compound	space group	functional	elastic tensor component C$_{11}$ [GPa]	elastic tensor component C$_{12}$ [GPa]	elastic tensor component C$_{13}$ [GPa]	elastic tensor component C$_{33}$ [GPa]	elastic tensor component C$_{44}$ [GPa]	elastic tensor component C$_{66}$ [GPa]
Ti4NiZn	P4/mmm	r2SCAN	221	76.9	117	154	88.4	59.2
tetragonal CaB$_{2}$C$_{2}$	I4/mcm, No. 140	r2SCAN	441	228	16.9	152	59.7	218